Calculated properties

compound & space group & method & result \\
\hline
C$_{30}$H$_{36}$S$_4$ & P$\bar{1}$, No. 2 & r2SCAN+rVV10 shifted to the HSE06 gap & refractive index at 589 nm (at 38° from c) 1.63; refractive index at 589 nm (at 8° from b) 2.13; refractive index at 589 nm (at 39° from a) 3.45 \\
C6H2O2Cl4·3H2O & P-1 & r2SCAN+rVV10 shifted to the HSE06 gap & refractive index at 589 nm (along a) 1.56; refractive index at 589 nm (nearly perpendicular to the ab plane) 1.92; refractive index at 589 nm (at 5° from b) 1.95 \\
C$_{10}$H$_{22}$CoN$_4$O$_{16}$P$_4$ & P$\bar{1}$, No. 2 & r2SCAN+U+rVV10 shifted to the HSE06 gap & refractive index at 589 nm (at 36° from a) 1.58; refractive index at 589 nm (at 30° from c) 1.70; refractive index at 589 nm (at 47° from b) 1.72 \\
CaCrO$_7$P$_2$ & P$\bar{1}$, No. 2 & r2SCAN+U shifted to the HSE06 gap & refractive index at 589 nm (at 22° from c) 1.65; refractive index at 589 nm (at 11° from a) 1.67; refractive index at 589 nm (at 10° from b) 1.68 \\
AuS (gold monosulfide) & C2/m, No. 12 & r2SCAN+rVV10 shifted to the HSE06 gap & refractive index at 589 nm (at 25° from a) 2.95; refractive index at 589 nm (at 39° from c) 4.70; refractive index at 589 nm (along b) 5.22 \\
MnNa$_2$S$_4$Sn & C2, No. 5 & r2SCAN+rVV10 shifted to the HSE06 gap & refractive index at 589 nm (along b) 2.29; refractive index at 589 nm (along a) 2.33; refractive index at 589 nm (perpendicular to the ab plane) 2.44 \\
SrZrN2 & P4/nmm & r2SCAN shifted to the HSE06 gap & refractive index at 589 nm (across c) 2.61; refractive index at 589 nm (along c) 2.68 \\
Ag$_2$I$_6$Tc & R$\bar{3}$, No. 148 & r2SCAN+rVV10 shifted to the HSE06 gap & refractive index at 589 nm (across c) 2.70; refractive index at 589 nm (along c) 2.33 \\